First-principles data

| Compound | Space group | Functional | Remark | Result |
|---|---|---|---|---|
| SnSi | P1, triclinic | GGA-PBEsol | - | cell volume V 189.9 Å³; number of atoms in the cell 8 |
| Cs₂NaLaF₆ | I4/m, tetragonal | r²SCAN | - | cell volume V 396.7 Å³; number of formula units Z 2 |
| Ba₂Ti₂F₁₁ | P3₂21, trigonal | r²SCAN+U | - | cell volume V 662.0 Å³; number of formula units Z 3; volume per atom 14.71 Å³ |
| Li₄Cr₃NiO₈ | R3̄m, rhombohedral | PET-OMat-S (machine-learned potential) | not the ground state | cell volume V (hexagonal axes, 48 atoms) 434.5 Å³; volume per atom 9.052 Å³ |
| PbSn2MgS4 | P2/m | PET-OMAD-S (machine-learned potential) | - | cell volume V 182.2 Å³; number of atoms in the cell 8 |
| Cd₂Zn₃S₄Se | R3m, rhombohedral | r²SCAN | - | cell volume V (hexagonal axes) 674.0 Å³; number of formula units Z 3 |
| VMo₃Ge₈ | Immm, orthorhombic | PET-OMAD-S (machine-learned potential) | - | cell volume V (24 atoms) 352.1 Å³ |
| Li3PS4 | I-42m | DFT-LDA | - | cell volume V (Z = 2) 292.5 Å³ |
| BiGeNbSe6 | P1 | r²SCAN+rVV10 | - | cell volume V (Z = 1) 239.0 Å³ |
| NaLiCuPO₄ | P3₂, trigonal | HSE | - | cell volume V (Z = 3) 295.4 Å³ |
| GaAs | - | r²SCAN | - | cell volume V 182.0 Å³; number of formula units Z 4; volume per atom 22.76 Å³ |
| ScGaO₃ | C2/m, monoclinic | GGA-PBEsol | - | cell volume V 235.1 Å³; number of formula units Z 4; volume per atom 11.76 Å³ |
| CuHgAlTe₃ | C222₁, orthorhombic | HSE | - | cell volume V 720.0 Å³; number of formula units Z 4 |
| Ti₃TaSn₂C₂ | P3m1, trigonal | r²SCAN | - | cell volume V 120.0 Å³; number of atoms in the cell 8 |
| Mg3Au6In | P21/m | r²SCAN | - | cell volume V 358.8 Å³; number of atoms in the cell 20 |
| Zn₃PI₃ | Pm, monoclinic | GGA-PBEsol | - | cell volume V (7 atoms) 202.5 Å³ |